| Compound | Space group | System | Functional | Remark | Result |
|---|---|---|---|---|---|
| CrFeKF$_6$ | C2/c | - | r2SCAN+U | - | saturation magnetization 0.58 T |
| a-As$_{0.5}$Te$_{0.3}$Sb$_{0.1}$Sn$_{0.1}$ | - | - | r2SCAN+rVV10 | a learned potential made the glass | ρ 5.53 g/cm3 |
| AlScNiO$_4$ | Imma | - | r2SCAN+U | - | second-order elastic constant C$_{11}$ 330 GPa; second-order elastic constant C$_{12}$ 123 GPa; second-order elastic constant C$_{13}$ 147 GPa; second-order elastic constant C$_{22}$ 356 GPa; second-order elastic constant C$_{23}$ 141 GPa; second-order elastic constant C$_{33}$ 302 GPa |
| alpha-V2O5 | Pmmn | interstitial H, in the growth that favours it most | r2SCAN+rVV10 with HSE06 band edges | - | defect formation energy of the +1 charge state for E$_F$ at the valence band edge -2.25 eV; defect formation energy of the 0 charge state for E$_F$ at the valence band edge 0.21 eV |